{"formula": "LaGaO3 (001) with a SrMnO3 (110) overlayer", "xc": "r2SCAN+rVV10", "d_min (film–substrate) [Å]": 1.88}